We ran HSE on GaNaO8W2 (P-3m1) and found that its cell volume (Z = 1) is 178.3 Å³.